[DFT-HSE06] Cs2TlNd3Te6 in C2/m (remark: 4f levels left out): calculated bandgap energy = 1.95 eV
[HSE06+D3(BJ)] C21H12OSe2 in P2/c (remark: doubtful: the cells may differ in a second way, such as a distortion that only some of them made, so their differences needn't come from the stated change): calculated bandgap energy = 1.67 eV
[DFT-HSE06] Cd4MgZnSe4Te2 in #25, P = 3 GPa: calculated bandgap energy = 1.71 eV
[r²SCAN+rVV10] RbKAuP in #11: calculated bandgap energy = 1.09 eV
[DFT-r2SCAN] CsAg3S2 in #12: calculated bandgap energy = 0.75 eV
[AK13] Cu2AlBSe4 in #82: calculated bandgap energy = 2.12 eV
[r²SCAN+U] ZnMoF5 in #14: calculated bandgap energy = 3.55 eV
[DFT-HSE06] Sc2FeCo3 (10-10) surface in #194, 12.6 Å thick: calculated bandgap energy = 0.00 eV